Simulation summary

crystal; space group; theory; remark; result
orthorhombic GaAlSeS2; Cmc21, no. 36; HSE06+D3; -; "unit cell volume 395.2 Å³; number of formula units Z 4"
tetragonal Ge6MoWCo4; I4/mmm, no. 139; PET-OMat-S (machine-learned potential); -; "unit cell volume 323.9 Å³; number of formula units Z 2"
monoclinic Y2MgO2Br4; P21/m, no. 11; r2SCAN meta-GGA; -; unit cell volume (18 atoms) 418.5 Å³
monoclinic Mg4Pt2PdZn; C2/m, no. 12; DFT (PBEsol); -; "unit cell volume 251.4 Å³; number of atoms in the cell 16"
rhombohedral Sc6WO12; R-3, no. 148; r2SCAN meta-GGA; -; "unit cell volume (hexagonal axes) 837.3 Å³; number of atoms in the cell 57"
SeS2; C2; r2SCAN+D3(BJ); doubtful: it relaxed to a cell whose proportions differ from the given one's by over 8%; "unit cell volume 153.5 Å³; number of atoms in the cell 6"
tetragonal Sn; I4/mmm, no. 139; r2SCAN meta-GGA; -; "unit cell volume 299.7 Å³; number of atoms in the cell 8"
orthorhombic Sn2GeS3; Pmn21, no. 31; r2SCAN+rVV10; -; "unit cell volume (Z = 4) 562.3 Å³; volume per atom 23.43 Å³"
monoclinic TlAsS2; P21/c, no. 14; SCAN; -; "unit cell volume 855.4 Å³; number of formula units Z 8"
fcc Ru; -; DFT (PBE); -; "unit cell volume 55.30 Å³; number of atoms in the cell 4"
monoclinic CaHPO4; P21, no. 4; DFT (PBEsol); -; "unit cell volume 158.5 Å³; number of atoms in the cell 14"
Ti9Pt2C8; I4/mmm; r2SCAN meta-GGA; -; "unit cell volume 420.7 Å³; number of formula units Z 2; volume per atom 11.07 Å³"
cubic inverse perovskite Sr3GeO; -; r2SCAN meta-GGA; -; "unit cell volume 128.4 Å³; number of formula units Z 1"
triclinic In2AlGaS6; P1, no. 1; r2SCAN meta-GGA; -; "unit cell volume 245.5 Å³; number of formula units Z 1"
orthorhombic Ba3Sc2Cu6In2O5; Pmm2, no. 25; DFT (PBEsol); -; unit cell volume (Z = 1) 303.7 Å³
triclinic OsMo7Se16; P1, no. 1; r2SCAN+rVV10; -; "unit cell volume (24 atoms) 497.0 Å³; volume per atom 20.71 Å³"